Formula & Symmetry & Functional & Remark & Result \\
\hline
Rh$_4$Fe & R$\bar{3}$m & r²SCAN & doubtful & cell volume V (hexagonal axes) 203.1 Å³; number of atoms in the cell 15; volume per atom 13.54 Å³ \\
Ni$_4$CuZnSi$_2$ & P4/mmm & r²SCAN & - & unit-cell volume (8 atoms) 87.36 Å³ \\
Hf$_3$S$_4$Se$_2$ & P3m1 & PBE+D3(BJ) & - & cell volume V (9 atoms) 201.7 Å³; volume per atom 22.41 Å³ \\
Be$_2$Zn$_4$Se$_4$STe & P1 & GGA-PBEsol & - & volume of the unit cell 249.1 Å³; number of formula units Z 1; volume per atom 20.76 Å³ \\
GdNiSi & I41md & HSE & - & volume of the unit cell (Z = 4) 221.4 Å³ \\
Cu$_6$TaNbS$_8$ & P$\bar{4}$m2 & r²SCAN & - & unit-cell volume 330.7 Å³; number of atoms in the cell 16 \\
Na$_2$ThOs$_4$Si$_2$P$_2$ & P4/nmm & r²SCAN & - & unit cell volume 390.7 Å³; number of atoms in the cell 22 \\
Nb$_2$InC MAX phase & - & r²SCAN & - & cell volume V (Z = 2) 126.6 Å³ \\